Simulation summary

| compound | symmetry | method | unit-cell volume (Z = 4) [Å³] |
|---|---|---|---|
| TaW2SiGe | Pmc21 | r²SCAN | 306.7 |